Computed values

formula; space group; case; theory; remark; result
CdHgBr4; R-3m; -; r2SCAN+rVV10, harmonic; -; "lowest Γ-point optical phonon frequency (r2SCAN, negative if imaginary) 18 cm^-1; r2SCAN frequency of the highest-lying Γ phonon before the LO-TO correction 174 cm^-1; softest cell-doubling zone-boundary phonon in r2SCAN (imaginary frequencies given as negative) 12 cm^-1; frequency of the most unstable phonon mode from r2SCAN (negative, or 0 if all modes are stable) 0 cm^-1; maximum phonon frequency (r2SCAN) 181 cm^-1; mean vibrational frequency from the r²SCAN functional 94 cm^-1"
LaYCu6Ga4Rh4O24; P23; element: Y; r2SCAN, harmonic; -; "lowest Γ-point optical phonon frequency (r2SCAN, negative if imaginary) 112 cm^-1; r2SCAN frequency of the highest-lying Γ phonon before the LO-TO correction 683 cm^-1; softest cell-doubling zone-boundary phonon in r2SCAN (imaginary frequencies given as negative) 78 cm^-1; frequency of the most unstable phonon mode from r2SCAN (negative, or 0 if all modes are stable) 0 cm^-1; maximum phonon frequency (r2SCAN) 692 cm^-1; mean vibrational frequency from the r²SCAN functional 378 cm^-1"
InDyO3; Pnma; -; r2SCAN, harmonic; -; "lowest Γ-point optical phonon frequency (r2SCAN, negative if imaginary) 38 cm^-1; r2SCAN frequency of the highest-lying Γ phonon before the LO-TO correction 634 cm^-1; softest cell-doubling zone-boundary phonon in r2SCAN (imaginary frequencies given as negative) -24 cm^-1; frequency of the most unstable phonon mode from r2SCAN (negative, or 0 if all modes are stable) -24 cm^-1; maximum phonon frequency (r2SCAN) 657 cm^-1"
B21O24N5; R32; -; r2SCAN, harmonic; relaxed again to a c axis 10% shorter than its try's; "lowest Γ-point optical phonon frequency (r2SCAN, negative if imaginary) 29 cm^-1; r2SCAN frequency of the highest-lying Γ phonon before the LO-TO correction 1561 cm^-1; softest cell-doubling zone-boundary phonon in r2SCAN (imaginary frequencies given as negative) 34 cm^-1; frequency of the most unstable phonon mode from r2SCAN (negative, or 0 if all modes are stable) 0 cm^-1; maximum phonon frequency (r2SCAN) 1583 cm^-1; mean vibrational frequency from the r²SCAN functional 740 cm^-1"
PaOs2; P63/mmc; -; r2SCAN, harmonic; -; "lowest Γ-point optical phonon frequency (r2SCAN, negative if imaginary) -60 cm^-1; r2SCAN frequency of the highest-lying Γ phonon before the LO-TO correction 235 cm^-1; softest cell-doubling zone-boundary phonon in r2SCAN (imaginary frequencies given as negative) -49 cm^-1; frequency of the most unstable phonon mode from r2SCAN (negative, or 0 if all modes are stable) -60 cm^-1; maximum phonon frequency (r2SCAN) 235 cm^-1"
Ti2V2C3; C2/m; -; r2SCAN, harmonic; -; "lowest Γ-point optical phonon frequency (r2SCAN, negative if imaginary) 228 cm^-1; r2SCAN frequency of the highest-lying Γ phonon before the LO-TO correction 733 cm^-1; softest cell-doubling zone-boundary phonon in r2SCAN (imaginary frequencies given as negative) 125 cm^-1; frequency of the most unstable phonon mode from r2SCAN (negative, or 0 if all modes are stable) 0 cm^-1; maximum phonon frequency (r2SCAN) 739 cm^-1; mean vibrational frequency from the r²SCAN functional 437 cm^-1"
InCa2N; Cmcm; element: In; r2SCAN, harmonic; -; "lowest Γ-point optical phonon frequency (r2SCAN, negative if imaginary) 48 cm^-1; r2SCAN frequency of the highest-lying Γ phonon before the LO-TO correction 484 cm^-1; softest cell-doubling zone-boundary phonon in r2SCAN (imaginary frequencies given as negative) 35 cm^-1; frequency of the most unstable phonon mode from r2SCAN (negative, or 0 if all modes are stable) 0 cm^-1; maximum phonon frequency (r2SCAN) 497 cm^-1; mean vibrational frequency from the r²SCAN functional 211 cm^-1"